Calculated properties

* MnAuAg (I4mm): r2SCAN magnetic moment 4.13 μB per formula unit
* W$_2$NCl$_9$ (P2$_1$/c): r2SCAN+rVV10 magnetic moment per formula unit 0.00 μB
* ScIr$_7$ (Fm-3m): r2SCAN total magnetic moment 0.00 μB per formula unit
* NdYTe$_2$ (R3m): r2SCAN+rVV10 (remark: 4f moments left out) net magnetic moment 0.00 μB per formula unit
* Sr$_2$(VO)$_3$(SeO$_3$)$_5$ (Pnma): r2SCANh (remark: in its own antiferromagnetic order) magnetic moment per formula unit 0.00 μB
* V$_{10}$ZnSn$_7$ (P-31m): PBE (remark: another spin order may be lower) magnetic moment 4.9 μB/formula unit
* BaPo (Fm-3m): r2SCAN+rVV10 magnetic moment per formula unit 0.00 μB
* K$_2$CuVS$_4$ (Fddd): r2SCAN net magnetic moment 0.00 μB per formula unit
* MnGe2 (I4/mcm): HSE06 (remark: other calculations of this phase find no net moment) total spin moment 2.68 μB per formula unit
* Ba3SrRh2O8 (P-3m1): r2SCAN (remark: another spin order may be lower) magnetic moment per formula unit 2.00 μB
* lanthanum calcium oxyborate (Ca$_4$LaO(BO$_3$)$_3$) (Cm): r2SCAN magnetic moment 0.00 μB per formula unit
* NaLiSnTe2 (Pnma): r2SCAN+rVV10 total spin moment 0.00 μB/formula unit
* WPtNi (P4/nmm): r2SCAN (remark: another spin order may be lower) net moment per formula unit 0.88 μB
* Hf$_3$InC (Pm-3m): r2SCAN+rVV10 total magnetic moment 0.00 μB/formula unit
* iron disilicide (FeSi$_2$) (Cmce): optB88-vdW net moment per formula unit 0.00 μB
* Nd2MgSnO6 (P21/c): r2SCAN+rVV10 (remark: 4f moments left out) total spin moment 0.00 μB/formula unit
* Ir$_2$Co$_4$AlGa$_5$ (I4/mmm): PBEsol+SOC (remark: another spin order may be lower) magnetic moment 0.91 μB/formula unit
* Mn$_2$CoNi (P4/mmm): r2SCAN magnetic moment 9.08 μB/formula unit
* Fe$_2$SeTe (P-3m1): PBEsol (remark: another spin order may be lower) net moment per formula unit 4.57 μB
* K2AgAuF8 (Fmmm): r2SCAN net moment per formula unit 0.00 μB
* potassium trichlorostannate (KSnCl$_3$) (R3c): PBEsol net magnetic moment 0.00 μB per formula unit
* KYbGeSe$_4$ (P2$_1$): r2SCAN+rVV10 total spin moment 0.00 μB/formula unit
* FePdNiPt (P4/mmm): PBEsol (remark: another spin order may be lower) magnetic moment 4.51 μB/formula unit
* Y$_2$MnCo$_2$ (Immm): r2SCAN total spin moment 0.00 μB per formula unit